compound & space group & method & remark & result \\
\hline
BaMoF7 & P21/m & r2SCAN+U & - & energy of formation -3.23 eV/atom \\
amorphous Ge₀.₂₉Sb₀.₂Te₀.₅₁ & - & r2SCAN with HSE06's shift & a learned potential made the glass & refractive index at 1550 nm 4.837 \\
CaPdAlSi2 & I-4m2 & DFT (r2SCAN) & - & elastic constant (C11) 170 GPa; elastic constant (C12) 51.3 GPa; elastic constant (C13) 66.0 GPa; elastic constant (C33) 219 GPa; elastic constant (C44) 63.4 GPa; elastic constant (C66) 37.0 GPa \\
monoclinic Bi₂IrO₆ & Pc & hybrid DFT (HSE06) & - & computed least direct gap 0.91 eV \\